compound, symmetry, case, method, average Li binding energy at interstitial sites [eV atom⁻¹], average Li insertion potential vs. Li metal [V], volumetric swelling on lithium uptake [%], ΔE vs. competing phases (Li-filled host) [meV/atom], V_avg for Li intercalation [V]
MnFeNbO6, "R3, no. 146", element: Li, r²SCAN+U, 3.51, 3.51, 2.4, 52, 3.51